Calculated properties

r2SCAN run on Sr3Pd2Zn9 [No. 71] finished: reflectivity for light of wavelength 450 nm = 56 %, reflectivity for light of wavelength 550 nm = 71 %, reflectivity for light of wavelength 633 nm = 71 %, reflectivity for light of wavelength 650 nm = 71 %
r2SCAN run on TiWRe [No. 63] finished: reflectivity for light of wavelength 450 nm = 53 %, reflectivity for light of wavelength 550 nm = 55 %, reflectivity for light of wavelength 633 nm = 58 %, reflectivity for light of wavelength 650 nm = 58 %
r2SCAN run on ScPt2Zn [I4/mmm] finished: reflectivity for light of wavelength 450 nm = 49 %, reflectivity for light of wavelength 550 nm = 49 %, reflectivity for light of wavelength 633 nm = 58 %, reflectivity for light of wavelength 650 nm = 60 %
r2SCAN run on BaMgZn2Al [No. 107] finished: reflectivity for light of wavelength 450 nm = 53 %, reflectivity for light of wavelength 550 nm = 60 %, reflectivity for light of wavelength 633 nm = 68 %, reflectivity for light of wavelength 650 nm = 67 %
r2SCAN run on Pr2Re3B6 [No. 15] finished: reflectivity for light of wavelength 450 nm = 46 %, reflectivity for light of wavelength 550 nm = 48 %, reflectivity for light of wavelength 633 nm = 50 %, reflectivity for light of wavelength 650 nm = 50 %
r2SCAN run on Ba4SrAg5 [No. 123] finished: reflectivity for light of wavelength 450 nm = 50 %, reflectivity for light of wavelength 550 nm = 37 %, reflectivity for light of wavelength 633 nm = 27 %, reflectivity for light of wavelength 650 nm = 26 %
r2SCAN run on V2W3Mo4 [No. 164] finished: reflectivity for light of wavelength 450 nm = 56 %, reflectivity for light of wavelength 550 nm = 56 %, reflectivity for light of wavelength 633 nm = 58 %, reflectivity for light of wavelength 650 nm = 59 %
r2SCAN run on CaAu2Si2 [No. 139] finished: reflectivity for light of wavelength 450 nm = 51 %, reflectivity for light of wavelength 550 nm = 41 %, reflectivity for light of wavelength 633 nm = 41 %, reflectivity for light of wavelength 650 nm = 42 %
r2SCAN+rVV10 run on Y8As3PTe4 [No. 166] finished: reflectivity for light of wavelength 450 nm = 30 %, reflectivity for light of wavelength 550 nm = 26 %, reflectivity for light of wavelength 633 nm = 23 %, reflectivity for light of wavelength 650 nm = 22 %
r2SCAN run on Ir2PdZn8 [Cmmm] finished: reflectivity for light of wavelength 450 nm = 51 %, reflectivity for light of wavelength 550 nm = 59 %, reflectivity for light of wavelength 633 nm = 62 %, reflectivity for light of wavelength 650 nm = 63 %
r2SCAN run on FeCo2 [Cmmm] finished: reflectivity for light of wavelength 450 nm = 52 %, reflectivity for light of wavelength 550 nm = 53 %, reflectivity for light of wavelength 633 nm = 52 %, reflectivity for light of wavelength 650 nm = 52 %
r2SCAN run on Cu4Zn3 [No. 139] finished: reflectivity for light of wavelength 450 nm = 37 %, reflectivity for light of wavelength 550 nm = 77 %, reflectivity for light of wavelength 633 nm = 90 %, reflectivity for light of wavelength 650 nm = 91 %
r2SCAN run on SrSi (strontium monosilicide) [No. 62] finished: reflectivity for light of wavelength 450 nm = 37 %, reflectivity for light of wavelength 550 nm = 42 %, reflectivity for light of wavelength 633 nm = 43 %, reflectivity for light of wavelength 650 nm = 41 %
r2SCAN run on SrMg2Pd3 [No. 191] finished: reflectivity for light of wavelength 450 nm = 56 %, reflectivity for light of wavelength 550 nm = 56 %, reflectivity for light of wavelength 633 nm = 70 %, reflectivity for light of wavelength 650 nm = 72 %
r2SCAN run on EuMn4Al8 [No. 139] finished: reflectivity for light of wavelength 450 nm = 51 %, reflectivity for light of wavelength 550 nm = 49 %, reflectivity for light of wavelength 633 nm = 50 %, reflectivity for light of wavelength 650 nm = 51 %
r2SCAN run on Ca5PtAu4 [No. 123] finished: reflectivity for light of wavelength 450 nm = 50 %, reflectivity for light of wavelength 550 nm = 53 %, reflectivity for light of wavelength 633 nm = 57 %, reflectivity for light of wavelength 650 nm = 59 %
r2SCAN run on Zr4RhSi [No. 97] finished: reflectivity for light of wavelength 450 nm = 52 %, reflectivity for light of wavelength 550 nm = 55 %, reflectivity for light of wavelength 633 nm = 64 %, reflectivity for light of wavelength 650 nm = 65 %
r2SCAN+rVV10 run on AsSe5 [No. 8] finished: reflectivity for light of wavelength 450 nm = 47 %, reflectivity for light of wavelength 550 nm = 42 %, reflectivity for light of wavelength 633 nm = 43 %, reflectivity for light of wavelength 650 nm = 42 %
r2SCAN run on Zn12Al17 [No. 217] finished: reflectivity for light of wavelength 450 nm = 90 %, reflectivity for light of wavelength 550 nm = 90 %, reflectivity for light of wavelength 633 nm = 89 %, reflectivity for light of wavelength 650 nm = 89 %
r2SCAN run on Ru2ZnP [No. 63] finished: reflectivity for light of wavelength 450 nm = 44 %, reflectivity for light of wavelength 550 nm = 45 %, reflectivity for light of wavelength 633 nm = 47 %, reflectivity for light of wavelength 650 nm = 47 %
r2SCAN run on Sc4Rh5In [P4/mmm] finished: reflectivity for light of wavelength 450 nm = 32 %, reflectivity for light of wavelength 550 nm = 43 %, reflectivity for light of wavelength 633 nm = 54 %, reflectivity for light of wavelength 650 nm = 55 %
r2SCAN run on MgRhPdSn [No. 216] finished: reflectivity for light of wavelength 450 nm = 31 %, reflectivity for light of wavelength 550 nm = 41 %, reflectivity for light of wavelength 633 nm = 43 %, reflectivity for light of wavelength 650 nm = 46 %
r2SCAN run on AgAu4 [No. 71] finished: reflectivity for light of wavelength 450 nm = 42 %, reflectivity for light of wavelength 550 nm = 66 %, reflectivity for light of wavelength 633 nm = 93 %, reflectivity for light of wavelength 650 nm = 93 %
r2SCAN run on SrZn3Al [No. 107] finished: reflectivity for light of wavelength 450 nm = 50 %, reflectivity for light of wavelength 550 nm = 69 %, reflectivity for light of wavelength 633 nm = 64 %, reflectivity for light of wavelength 650 nm = 63 %